Computed values

r²SCAN+U run on MnMoO4 [P-421m] finished: largest atomic moment = 3.54 μB, magnetisation = 0.89 T, size of the spin polarisation at Fermi level = 100 %, lead of parallel spins over the best other order = 20.6 meV per magnetic atom
DFT-r2SCAN run on Sc12Al4PO23 [P1, no. 1] finished: largest spin moment on one atom = 0.454 μB
PET-OMat-S (machine-learned potential) run on V-Ta-Nb compound VTaNb [P3m1, no. 156] (remark: without LO-TO splitting) finished: highest zone-center phonon frequency = 173 cm⁻¹
r²SCAN+rVV10 run on a-Si-B-O-N (cation ratio Si:B = 60:40, N/(N+O) = 0.59) (remark: a learned potential made the glass) finished: density = 2.499 g/cm³, Young's modulus = 143.442 GPa, mean coordination of the cations = 3.574, mean bond length = 1.610 Å, formation energy = -1.645 eV/atom
r²SCAN+rVV10 with HSE06 band edges run on La2Zr2O7(110) (Fd-3m)/CdP2(100) (Pna2_1) heterointerface finished: valence offset (film less substrate) = -2.46 eV, conduction offset (film less substrate) = 0.97 eV
DFT-r2SCAN run on sodium strontium antimonide NaSrSb [P6_3/mmc, no. 194], +1% [1-100] uniaxial strain, lateral dimensions fixed finished: energy relative to the unstrained cell = 0.415 meV/atom, uniaxial stress, positive in tension = 0.469 GPa
DFT-r2SCAN run on Mn3Se2S2 [P-1, no. 2] finished: bulk modulus = 50 GPa
r²SCAN+rVV10 run on copper hafnium telluride Cu3HfTe4 [P-43m, no. 215] finished: unscreened plasma energy of free electrons = 2.55 eV, lowest plasmon = 16.10 eV, sunlight absorbed by an opaque piece = 71 %, daylight through a 10 nm film = 69 %, mean interband ε2 from 800 to 2500 nm = 3.7
DFT-r2SCAN run on LiBaSr2Sc2GaAs2O5 [Imma] finished: density = 4.99 g/cm³, energy above competing phases = -19 meV/atom, cohesive energy = 5.35 eV/atom
r²SCAN+rVV10 run on bismuth copper uranium sulfide Bi2CuUS6 [R3, no. 146] finished: sizes of spin moments (with spin-orbit coupling, U) = 1.09 μB, net spin moment (with spin-orbit coupling) = 0.93 μB per formula unit
DD-RSH-CAM run on Mg2GeSiN4 [Pmn2_1, no. 31], Li at the Mg position (remark: further charges may be stable) finished: transition level above valence band (+1/0) = 0.54 eV, transition level below conduction band (+1/0) = 4.28 eV, transition level above valence band (0/-1) = 1.52 eV, transition level below conduction band (0/-1) = 3.30 eV
r²SCAN+U run on SrBiMnFeO6 [R3, no. 146], (01-15) face (remark: may be polar) finished: surface energy = 1.17 J/m²